1. tetragonal CdSiAs$_2$(110) on cubic Ge(110): r2SCAN+rVV10 work of interfacial separation 1.88 J/m², shortest nearest-neighbor distance across the interface 2.42 Å, interface dipole (ID) -0.242 eV